First-principles data

r2SCAN run on BiMnCr2O8 (Cmmm) finished: mean local plus induced spin moment per Mn atom = 2.78 Bohr magnetons, mean local plus induced spin moment per Cr atom = 2.39 Bohr magnetons
r2SCAN run on LaY2Pd (Cmcm) finished: mean local plus induced spin moment per La atom = 0.43 Bohr magnetons, mean local plus induced spin moment per Y atom = 0.37 Bohr magnetons
r2SCAN+U run on BaNi2(AsO4)2 (R-3) finished: mean local plus induced spin moment per Ni atom = 2 Bohr magnetons
r2SCAN run on V4Rh5Pt4 (I4/m) finished: mean local plus induced spin moment per V atom = 0.63 Bohr magnetons
r2SCAN+U run on CaVF6 (P-1) finished: mean local plus induced spin moment per V atom = 1 Bohr magnetons
r2SCAN run on SmMn4Al8 (I4/mmm) (remark: With all its spins parallel, the crystal lies 14 meV per spin above this order in r2SCAN, which is far less than in the model. So its spins don't follow the model, and none of these values can be relied on) finished: mean local plus induced spin moment per Mn atom = 2.62 Bohr magnetons
r2SCAN run on Ag5OF4 (I4/m) finished: mean local plus induced spin moment per O atom = 0.97 Bohr magnetons
r2SCAN run on FeCo2Al4 (I4/mmm) finished: mean local plus induced spin moment per Fe atom = 1.09 Bohr magnetons, mean local plus induced spin moment per Co atom = 0.65 Bohr magnetons
r2SCAN+rVV10 run on GdOAt (P4/nmm) finished: mean local plus induced spin moment per Gd atom = 7 Bohr magnetons
r2SCAN run on Gd(TeO3)F (P2_1/m) finished: mean local plus induced spin moment per Gd atom = 7 Bohr magnetons
r2SCAN run on KMnScTe3 (Cmcm) finished: mean local plus induced spin moment per Mn atom = 4.85 Bohr magnetons
r2SCAN run on K3Na2IrO6 (C2/m) finished: mean local plus induced spin moment per Ir atom = 1.98 Bohr magnetons
r2SCAN run on Gd2SCl4 (C2/c) finished: mean local plus induced spin moment per Gd atom = 7 Bohr magnetons
r2SCAN run on Ac3CuMn2O9 (P-3m1) finished: mean local plus induced spin moment per Mn atom = 2.99 Bohr magnetons
r2SCAN run on YCoP (P6_3/mmc) finished: mean local plus induced spin moment per Co atom = 0.52 Bohr magnetons
r2SCAN+U+rVV10 run on K2WBr2Cl4 (I4/m) finished: mean local plus induced spin moment per W atom = 2 Bohr magnetons
r2SCAN run on Mg14ZnNiO16 (P4/mmm) finished: mean local plus induced spin moment per Ni atom = 1.93 Bohr magnetons
r2SCAN+U run on BaMnF4 (Cmc2_1) finished: mean local plus induced spin moment per Mn atom = 5 Bohr magnetons
r2SCAN run on TiTa2Cr (P4/mmm) finished: mean local plus induced spin moment per Cr atom = 0.59 Bohr magnetons